Computed values

At the PBEsol level, hcp Re [P63/mmc] shows a product of resistivity and electron mean free path along the c direction of 4.475 10⁻¹⁶ Ω m². According to r2SCAN, hexagonal close-packed Y has a product of resistivity and electron mean free path along the c direction of 6.385 10⁻¹⁶ Ω m². According to r2SCAN, Mo3Ru2Al [P4/mmm] has a product of resistivity and electron mean free path along the c direction of 22.73 10⁻¹⁶ Ω m². According to r2SCAN, hafnium zirconium carbide (Hf2ZrC3) [#164] has a product of resistivity and electron mean free path along the c direction of 28.96 10⁻¹⁶ Ω m².